Calculations on Li2CuAl2 (R-3m) with DFT-r2SCAN yield an avg. Im ε_inter for λ from 800 to 2500 nm of 4.0. Calculations on YRuB₂ (Pnma) with DFT-r2SCAN yield an avg. Im ε_inter for λ from 800 to 2500 nm of 22. With DFT-r2SCAN, we obtain for LaRu3B2 (P6/mmm) an avg. Im ε_inter for λ from 800 to 2500 nm of 42. Calculations on Tb₂FeSi₂ (C2/m) with DFT-r2SCAN yield an avg. Im ε_inter for λ from 800 to 2500 nm of 28. Calculations on Y2Se (P-3m1) with r²SCAN+rVV10 yield an avg. Im ε_inter for λ from 800 to 2500 nm of 21. With r²SCAN+rVV10, we obtain for La5CTe4 (I4) an avg. Im ε_inter for λ from 800 to 2500 nm of 5.7. Calculations on Ba₄Rh₃NbO₁₂ (R3̄m) with DFT-r2SCAN yield an avg. Im ε_inter for λ from 800 to 2500 nm of 5.5. With DFT-r2SCAN, we obtain for Cr₂AlSi₃ (P4mm) an avg. Im ε_inter for λ from 800 to 2500 nm of 11. With DFT-r2SCAN, we obtain for La₃Ru₂Cu (P4/mmm) an avg. Im ε_inter for λ from 800 to 2500 nm of 39. Calculations on La₂TiIr₃Si₄ (P4̄m2) with DFT-r2SCAN yield an avg. Im ε_inter for λ from 800 to 2500 nm of 31. With DFT-r2SCAN, we obtain for Ba₆IrPt₂ (R3̄) an avg. Im ε_inter for λ from 800 to 2500 nm of 16. With DFT-r2SCAN, we obtain for Mg₃Cu₄Ge₄ (Immm) an avg. Im ε_inter for λ from 800 to 2500 nm of 31. Calculations on BaMgGaGe₂ (I4̄m2) with DFT-r2SCAN yield an avg. Im ε_inter for λ from 800 to 2500 nm of 17. With DFT-r2SCAN, we obtain for YMgZr₂N (P4/mmm) an avg. Im ε_inter for λ from 800 to 2500 nm of 20. Calculations on Na (sodium) (P6₃/mmc) with DFT-r2SCAN yield an avg. Im ε_inter for λ from 800 to 2500 nm of 0.30. With DFT-r2SCAN, we obtain for MgMnPt₂ (P4/mmm) an avg. Im ε_inter for λ from 800 to 2500 nm of 40. With DFT-r2SCAN, we obtain for La₃AgIn₂ (P4/mmm) an avg. Im ε_inter for λ from 800 to 2500 nm of 35. Calculations on Hf₂Nb₂Ru (I4/mmm) with DFT-r2SCAN yield an avg. Im ε_inter for λ from 800 to 2500 nm of 41. With DFT-r2SCAN, we obtain for V₂Ru₃Ir₃ (Pm) an avg. Im ε_inter for λ from 800 to 2500 nm of 56. Calculations on In₂Te₃ (indium(III) telluride) (P3̄m1) with r²SCAN+rVV10 yield an avg. Im ε_inter for λ from 800 to 2500 nm of 3.6. Calculations on Sc₈CuC₄ (I4/m) with DFT-r2SCAN yield an avg. Im ε_inter for λ from 800 to 2500 nm of 25. Calculations on Ti₄AlSn (C2/m) with DFT-r2SCAN yield an avg. Im ε_inter for λ from 800 to 2500 nm of 32. With DFT-r2SCAN, we obtain for La₂Pd₅Cu₂Ag (P4/mbm) an avg. Im ε_inter for λ from 800 to 2500 nm of 33. With DFT-r2SCAN, we obtain for Pd₆Ag₅Au (C2/m) an avg. Im ε_inter for λ from 800 to 2500 nm of 24.